1. CoThH4 (P2_1/m, No. 11): PBEsol+DMFT at 600 K with a fixed double counting DMFT magnetic-ion character of the band-edge states (lesser of the two edge values, 0 if there is no gap or a broad band defines it) 0.0 %
2. Ni4O5 (I4/m, No. 87), double counting: following, kelvin: 600: PBEsol+DMFT at 600 K, paramagnetic DMFT-calculated electronic gap of the paramagnet 0.0 eV, DMFT quasiparticle mass enhancement m*/mb 5.8, electronic specific heat coefficient γ per formula unit from dynamical mean-field theory 87.7 mJ/(mol K²), max. long-lived local moment mz (DMFT, PM phase) 1.3 μB, max. local √⟨m_z²⟩ (DMFT) 1.65 μB
3. Y2O2CN2 (P6_3/mmc, No. 194): HSE theoretical smallest direct gap 5.19 eV
4. ReRhAs2Te2 (P2_12_12, No. 18): r2SCAN+rVV10 magnetic moment 0.00 μ_B/atom
5. SnRa3Se3S (Cmc2_1, No. 36): r2SCAN+rVV10 CBM effective mass 0.64 m_0
6. Al3Zn5Mn8 (Pm-3m, No. 221): r²SCAN theoretical band gap 0.00 eV
7. GaAs, +4.5% biaxial strain in the (001) plane, other dimensions held: GFN1-xTB (tight binding) E(ε) − E(0) 34.34 meV/atom, average in-plane stress (σxx + σyy)/2 (tensile > 0) 4.569 GPa
8. In4PN3 (P-43m, No. 215): GGA-PBEsol atomic volume 17.7 Å^3/atom
9. rock-salt ScAs (Fm-3m, No. 225): GGA-PBEsol ρ 5.010 g/cc, average nearest-neighbour interatomic distance 2.708 Å, lattice parameter a 5.417 Å, average nearest-neighbor distance at the 6-coordinate As site 2.708 Å [experiment: a = 5.487 Å (NaCl type)]
10. Sn3HfSe8 (P2/m, No. 10), Te on the Se site (site 3 of 4), 1 in 16: LAK (remark: doubtful: it includes the strain energy of another functional's geometry) energy of substitution 0.63 eV
11. VBiBa2O6 (R-3, No. 148): r2SCAN+rVV10 ρ 7.19 g/cc, decomposition energy (negative if stable) 157 meV/atom, cohesive energy (E_coh) 5.48 eV per atom
12. KMnS2 (I-4m2): r²SCAN magnetic moment 1.00 μ_B/atom